First-principles data

Compound; Symmetry; System; Method; Result
orthorhombic Ba2Ta2O7; Cmcm, orthorhombic; -; r²SCAN; formation energy -3.30 eV/atom
K2AlF5; P4/mmm; -; r²SCAN; "electron Frohlich coupling 5.43; electron polaron binding 246 meV; electron polaron mass 3.2 m_e; hole Frohlich coupling 16.5; mean longitudinal polar phonon 42 meV"
Ba3ZrSn2O9; P-3m1; -; r²SCAN; "energy above hull 0.0 meV/atom; cohesive energy 5.79 eV/atom; density 6.83 g/cm³; formation energy with spin-orbit coupling -2.856 eV/atom"
triclinic C15H17ClN2O; P-1, triclinic; -; r2SCAN+rVV10; distance to the next valence band 0.40 eV
monoclinic Sn2PtS6; C2/m, monoclinic; ultrathin sheet, 1 layer thick; LDA; mean electron effective mass 0.74 m_e
ferroelectric cesium dihydrogen arsenate; -; at a temperature of 300 K; r²SCAN; "median speed (heat carriers along the worst direction) 1.2 km/s; median lifetime (heat carriers along the worst direction) 2.6 ps"
(103)-oriented tetragonal lithium ytterbium oxide surface; I41/amd, tetragonal; Li-terminated, with O and O beneath, from the bulk band edges; r²SCAN; surface ionization energy 4.49 eV
orthorhombic Pd3Au2Sn8; Cmmm, orthorhombic; -; r²SCAN; volume 22.8 Å³/atom